DFT results

Cs$_{2}$ScBr$_{5}$ (space group P4/mmm)
functional: BLYP
volume of the unit cell (8 atoms): 376.8 Å³

Ni3Al4 (space group C2/m)
functional: SevenNet-l3i5 (machine-learned potential)
volume of the conventional unit cell: 196.9 Å³
number of atoms in the cell: 14

Na$_{8}$TeSeO$_{10}$ (space group P1)
functional: MACE-MPA-0 (machine-learned potential)
unit cell volume: 253.3 Å³
number of atoms in the cell: 20
volume per atom: 12.67 Å³

Sc4Co3RuC8 (space group I-42m)
functional: HISS
unit cell volume (Z = 2): 327.0 Å³
volume per atom: 10.22 Å³

Cu$_{2}$CdHfSe$_{4}$ (space group Aem2)
functional: GGA-PBEsol
cell volume (32 atoms): 761.6 Å³

W$_{3}$NbSe$_{8}$ (space group P$\bar{6}$m2)
functional: GFN1-xTB (tight binding)
unit cell volume (12 atoms): 223.0 Å³

Pb$_{2}$CdI$_{6}$ (space group P3m1)
functional: PBE+D3(BJ)
conventional cell volume (9 atoms): 354.8 Å³

RhAl (space group P3m1)
functional: GGA-PBEsol
unit cell volume: 56.95 Å³
number of atoms in the cell: 4

Co$_{4}$AsP$_{3}$S$_{4}$ (space group Cm)
functional: GGA-PBEsol
volume of the unit cell (24 atoms): 320.3 Å³

SnO$_{2}$ (space group P6$_{2}$22)
functional: PET-OMAD-S+D3(BJ) (machine-learned potential)
unit cell volume: 199.2 Å³
number of formula units Z: 3

Pt$_{2}$InGa (space group P4/mmm)
functional: HSE12s
volume of the unit cell: 64.65 Å³
number of formula units Z: 1

FeNi (space group R$\bar{3}$m)
functional: GGA-PBEsol
volume of the unit cell (hexagonal axes, Z = 3): 64.67 Å³